When ScTi5N6 in C2/m (at 8 GPa) is calculated with WC, the DOS near EF (about ±0.4 eV) is 0.370 states/eV per atom. When the point defect Lu_Y in Y2GaTe in R-3m, rhombohedral (1 in 14) is calculated with r2SCAN+SOC, the DOS near EF (about ±0.4 eV) is 0.432 states/eV per atom. When the neutral point defect v_Zn in ordered Mg0.875Zn0.125 in P3m1, trigonal (72-atom cell) is calculated with AM05, the DOS near EF (about ±0.4 eV) is 0.366 states/eV per atom. We ran r2SCAN on ScPd3Au3 in R-3 and found that its DOS near EF (about ±0.4 eV) is 0.447 states/eV per atom.